Calculated properties

- Zr8O15H2 in Pmm2: DFT-r2SCAN magnetic moment 0.00 μB/formula unit
- YAgTe2 in R-3m: r²SCAN+rVV10 magnetic moment 0.00 μB/formula unit
- cadmium nickel fluoride CdNiF5 in C2/c: r²SCAN+U magnetic moment 0.00 μB/formula unit
- ruthenium cadmium phosphide Ru6Cd5P in Immm: HISS (remark: another spin order may be lower) magnetic moment 7.11 μB/formula unit
- Sc2WC2N in P63/mmc: DFT-r2SCAN magnetic moment 0.00 μB/formula unit
- MnCo3Al2 in P4/mmm: TASK (remark: other calculations of this phase find no net moment) magnetic moment 4.95 μB/formula unit
- silver fluoride AgF2 in Pbca: DFT-PBE magnetic moment 0.00 μB/formula unit
- MgIBr in I4122: DFT-r2SCAN magnetic moment 0.00 μB/formula unit
- manganese phosphide MnP2 in P6/mmm: vdW-DF (remark: not the ground state) magnetic moment 0.00 μB/formula unit
- Pd-Mn-In compound Pd2MnIn in Pmmm: DFT-r2SCAN magnetic moment 0.00 μB/formula unit
- U2Ni2Sn in P4/mbm: DFT-r2SCAN (remark: other calculations of this phase find no net moment) magnetic moment 2.08 μB/formula unit
- NiCr2O4 in Imma: r²SCAN+U (remark: the magnetic order is undecided) magnetic moment 0.00 μB/formula unit
- Lu4B2O9 in Cm: PBE0 magnetic moment 0.00 μB/formula unit
- Cs2BiH in Cmcm: DFT-r2SCAN magnetic moment 0.00 μB/formula unit
- neodymium cobalt silicide NdCoSi in P4/nmm: r²SCAN+rVV10 (remark: 4f moments left out) magnetic moment 0.00 μB/formula unit
- zinc iron indium oxide ZnFeInO4 in Imma: r²SCAN+U+rVV10 magnetic moment 0.00 μB/formula unit
- Ni-Rh compound Ni3Rh2 in Immm: DFT-r2SCAN magnetic moment 4.44 μB/formula unit
- Mn-Rh compound MnRh in Pm-3m: DFT-PBEsol (remark: other calculations of this phase find no net moment) magnetic moment 4.05 μB/formula unit
- hafnium molybdenum carbide Hf3Mo2C4 in C2/m: DFT-PBEsol magnetic moment 0.00 μB/formula unit
- CuMgHgAlTe4 in I-4: DFT-r2SCAN magnetic moment 0.00 μB/formula unit
- Ce3AcTe2F8 in Pmc21: r²SCAN+U (remark: the magnetic order is undecided) magnetic moment 3.00 μB/formula unit
- K2CeCu2S4 in C2/m: DFT-r2SCAN magnetic moment 0.00 μB/formula unit
- CuSiF6 in R-3: DFT-PBEsol (remark: another spin order may be lower) magnetic moment 1.00 μB/formula unit
- SrBi2 in P21/m: r²SCAN+rVV10 magnetic moment 0.00 μB/formula unit